With GGA-PBEsol, we obtain for Pd3Ge (No. 225) a heat of formation of -0.34 eV/atom.
With r2SCAN+U, we obtain for Ra2NbMoO6 (Fm-3m) a heat of formation of -2.95 eV/atom.
Calculations on Tl2PbAuBr6 (P-1) with r2SCAN+rVV10 yield a heat of formation of -0.68 eV/atom.
Calculations on CuNiSb2 (No. 164) with LDA yield a heat of formation of -0.17 eV/atom.
Calculations on CeAsSe (No. 62) with r²SCAN yield a heat of formation of -1.71 eV/atom.
With HSE06, we obtain for NbGa (Cmcm) a heat of formation of -0.44 eV/atom.
Calculations on ErKP4O12 (No. 4) with r²SCAN yield a heat of formation of -2.67 eV/atom.
Calculations on LaAgAu4Ga2 (R-3m) with r²SCAN yield a heat of formation of -0.42 eV/atom.